First-principles data

formula & symmetry & method & DOS(E_F) [per eV per atom] \\
\hline
NbIrAl2 & P4/mmm & r2SCAN meta-GGA & 0.26 \\
Ta₃Ru₄Ga & P4/mmm, No. 123 & r2SCAN meta-GGA & 0.76 \\
LaMg₉Pd₃ & C2/m, No. 12 & r2SCAN meta-GGA & 0.49 \\
Zr4IrCu & P4/mmm & r2SCAN meta-GGA & 0.62 \\
Ba2Cu2Sn & C2/c & r2SCAN meta-GGA & 0.091 \\
Sc2Ir5Ge & Pbam & r2SCAN meta-GGA & 0.25 \\
Y₂Au₂Sn & P4/mbm, No. 127 & r2SCAN meta-GGA & 0.36 \\
Y₄RuZn₃ & Pmmm, No. 47 & r2SCAN meta-GGA & 0.73 \\
EuRuB₄ & Pbam, No. 55 & r2SCAN meta-GGA & 0.43 \\
Ti5WRh4 & P4/mmm & r2SCAN meta-GGA & 0.81 \\
LaMg2Ag4 & I4/mmm & r2SCAN meta-GGA & 0.55 \\
AuSn₃Te₂ & I4/mmm, No. 139 & r2SCAN+rVV10 & 0.35 \\
Sc₂Ir₃Si & P6₃/mmc, No. 194 & r2SCAN meta-GGA & 0.50 \\
Y₃Ir₂Ga₂ & Pbcm, No. 57 & r2SCAN meta-GGA & 0.53 \\
Y₂PtCuAl₄ & Amm2, No. 38 & r2SCAN meta-GGA & 0.23 \\
ScMgZrIn & Pmmm, No. 47 & r2SCAN meta-GGA & 0.47 \\
Y₆Co₂Zn & Immm, No. 71 & r2SCAN meta-GGA & 0.78 \\
Y₄IrIn & F4̄3m, No. 216 & r2SCAN meta-GGA & 0.55 \\
V₆CoGa & Pm3̄, No. 200 & r2SCAN meta-GGA & 1.19 \\
C14 TaFe₂ & - & r2SCAN meta-GGA & 0.84 \\
CeEuPt₂Ge₄ & Amm2, No. 38 & r2SCAN meta-GGA & 0.59 \\
LaRhAl & Pnma, No. 62 & r2SCAN meta-GGA & 0.57 \\
V₂Ni₅Pt₅ & C2/m, No. 12 & r2SCAN meta-GGA & 0.90 \\
PdSeS & C2/m, No. 12 & r2SCAN meta-GGA & 0.044 \\